TaNbMo2 (P2/m) / GGA-PBEsol / conventional cell volume (4 atoms): 65.29 Å³ / volume per atom: 16.32 Å³
Cs2NaAlCl6 (Fm-3m) / PET-MAD-S 1.6 (machine-learned potential) / unit cell volume (Z = 4): 1090 Å³
TlZn2RhSe4 (P-3m1) / HSE06 hybrid DFT / unit-cell volume (8 atoms): 184.8 Å³
Sn3Ge (Fm-3m) / GGA-PBEsol / cell volume V: 386.2 Å³ / number of formula units Z: 4 / volume per atom: 24.13 Å³
ZnSeO3 (Pbca) / r2SCAN+D3 / volume of the conventional unit cell: 528.4 Å³ / number of atoms in the cell: 40 / volume per atom: 13.21 Å³
GaAlN2 (P3m1) / SevenNet-0 (machine-learned potential) / volume of the conventional unit cell: 134.0 Å³ / number of formula units Z: 3 / volume per atom: 11.16 Å³
ZrPtZn (Cmcm) / rMS-RPBEl / cell volume (Z = 4): 208.2 Å³
FeCu (P4/mmm) / GGA-PBE / unit cell volume: 24.00 Å³ / number of atoms in the cell: 2